DFT results

a (10-10)-oriented rhombohedral CaSnN₂ surface (space group R-3m, no. 166) (9.5 Å thick film) was studied in PBEsol, where its work function equals 4.68 eV.

Within r2SCAN+rVV10, monoclinic KBeSbSe₃ (space group P2₁/m, no. 11) is found to have an energy of formation of -0.80 eV per atom.

Within r2SCAN, dolomite CaMg(CO₃)₂ (space group R-3, no. 148) is found to have a band edge's slope at 300 K (valence edge at a fixed lattice) of 0.66 meV/K, a band edge's zero point shift (valence edge at a fixed lattice) of 628 meV and a band edge's shift at 300 K (valence edge at a fixed lattice) of 738 meV.

tetragonal Cu₂CdSiSe₄ (space group I-42m, no. 121) was studied in r2SCAN, where its highest polar longitudinal frequency equals 421 cm-1.